Simulation summary

formula	symmetry	functional	result
SnO2	P21/c	hybrid DFT (HSE06)	conventional cell volume (24 atoms) 289.2 Å³; volume per atom 12.05 Å³
Sr7ScRh8Te8O48	C2	DFT (r2SCAN)	conventional cell volume 1966 Å³; number of formula units Z 2
HfMoGe₂	R3̄m, No. 166	PET-MAD-S 1.6 (machine-learned potential)	conventional cell volume (hexagonal axes, 12 atoms) 215.4 Å³
MgRu₂Sb	Fm3̄m, No. 225	r2SCAN+rVV10	conventional cell volume 242.1 Å³; number of atoms in the cell 16